Calculated properties

At the r2SCAN level, a (310) slab of cubic Ba6Ga7O16 (I-43d, #220) shows a surface energy of 0.6 J/m². According to r2SCAN, Gd2SCl4 (C2/c) has a field gradient Vzz (Gd) of 10.2 ×10²¹ V/m², a field gradient's asymmetry (Gd) of 0.82, a quadrupole coupling size (Gd) of 314 MHz, a highest NQR line (Gd) of 173 MHz, a field gradient Vzz (S) of 1.74 ×10²¹ V/m² and a field gradient's asymmetry (S) of 0.24. At the PBEsol+DMFT level, Mn2P2O7 (P21/c) shows a largest lasting moment of a d shell in the paramagnet of 4.873 μB and a largest instantaneous moment of a d shell of 4.886 μB. According to r2SCAN, Pt4Cu4Au5 (I4/m) has a reflectance (450 nm) of 57 %, a reflectance (550 nm) of 63 %, a reflectance (633 nm) of 66 % and a reflectance (650 nm) of 67 %. According to PBEsol, tetragonal Ba3CrO5 (P4/mmm, #123) (remark: the magnetic order is undecided) has a largest atomic moment of 1.59 μB, a magnetisation of 0.17 T, a size of the spin polarisation at Fermi level of 100 % and a lead of parallel spins over the best other order of 1 meV per magnetic atom. According to r2SCAN, orthorhombic Pt5Cu6Ag (Cmmm, #65) has a unscreened plasma energy of free electrons of 5.87 eV, a least unscreened plasma energy over polarisations of 5.46 eV, a plasmonic quality −ε1/ε2 at 633 nm of 0.51, a sunlight absorbed by an opaque piece of 33 %, a daylight through a 10 nm film of 26 % and a width of hyperbolic range of 0.00 eV. According to LDA (VWN), cubic RuNiAl2 (Fm-3m, #225) has a density of states within about 0.2 eV of the Fermi level of 0.406 states/eV per atom and a mean Fermi velocity of 4.501 10⁵ m/s. At the optB88-vdW level, RuSn4 (P3121) shows a density of states within about 0.4 eV of the Fermi level of 0.477 states/eV per atom. At the r2SCAN level, orthorhombic Sc4Sb3Se (Cmmm, #65) shows a density of states within about 0.4 eV of the Fermi level of 0.341 states/eV per atom. According to r2SCAN, a neutral O vacancy in Al4CO4 (Cmc21) (site 4a at 0 0.44 0.7, O-rich) has a unrelaxed formation energy of 7.06 eV and a change of net moment of 0.0 μB. At the HSE06 + spin-orbit coupling level, electron carriers in monoclinic BaSe2O5 (P21/c, #14) shows a Seebeck coefficient at 300 K (doping 1e+18 per cm³) of -676 μV/K, a Seebeck coefficient at 300 K (doping 1e+19 per cm³) of -478 μV/K, a Seebeck coefficient at 300 K (doping 1e+20 per cm³) of -279 μV/K and a Seebeck coefficient at 300 K (doping 1e+21 per cm³) of -87 μV/K. At the r²SCAN+rVV10 level, triclinic Gd6CoCl10 (P-1, #2) shows a largest spin moment within a sphere of 7.02 μB. According to rVV10, trigonal Hf4Se3S5 (P3m1, #156) has a lowest optical phonon at the zone centre (negative if imaginary) of 53.70 cm⁻¹. According to r²SCAN+rVV10, rhombohedral RbPmTe2 (R-3m, #166) has a band centre from the valence band top (filled shells, Te 5p) of -1.54 eV. According to r²SCAN+rVV10, monoclinic C6H4Ag2N4 (P21/c, #14) has a bulk over shear modulus of 2.23, a longitudinal sound speed of 4.65 km/s, a transverse sound speed of 2.46 km/s, a mean sound speed of 2.75 km/s, a Debye temperature of 370 K and a minimum lattice thermal conductivity of 1.1 W/(m K). At the r2SCAN level, rhombohedral Sc4NiIr2Zn (R-3m, #166) (remark: metallic, and in good metals electrons carry most of the heat) shows a bulk over shear modulus of 2.60, a longitudinal sound speed of 4.92 km/s, a transverse sound speed of 2.48 km/s, a mean sound speed of 2.78 km/s, a Debye temperature of 323 K and a minimum lattice thermal conductivity of 0.84 W/(m K).